First-principles data

[r²SCAN] Pd₂Ta(0 1 1) (space group No. 71), outermost layer Pd, subsurface Ta: work function = 4.77 eV
[r²SCAN] Y2Cr2C3 (space group C2/m), (100) surface, ending in half a plane of C over Y: work function = 3.85 eV
[r²SCAN] Lu₅SbTe₅(1 0 1) (space group No. 12): work function = 3.42 eV
[PBEsol] SnInCu₂(1 0 0) (space group No. 59), d_slab = 6.1 Å: work function = 4.24 eV
[r²SCAN] Zn₂V₃(1 0 3) (space group No. 139), outermost layer V, subsurface Zn, V and Zn: work function = 4.13 eV
[r²SCAN] Sc₂SbSe(0 1 2) (space group No. 59): work function = 3.07 eV
[r²SCAN] Ga₄Mg₂Li(1 1 0) (space group No. 139): work function = 3.80 eV
[BLYP] AlIn₂N₃(101̄0) (space group No. 164), d_slab = 13.6 Å: work function = 4.74 eV
[r²SCAN+rVV10] Nb₅Hf(101̄0) (space group No. 164): work function = 3.78 eV
[HLE17] CaAs₂(0 1 0) (space group No. 11), d_slab = 3.8 Å: work function = 4.90 eV
[r²SCAN] Sc3AuO (space group Imma), (031) surface: work function = 3.65 eV
[r²SCAN] Ni₄MgY(1 1 1) (space group No. 216), outermost layer Ni, subsurface Y: work function = 3.65 eV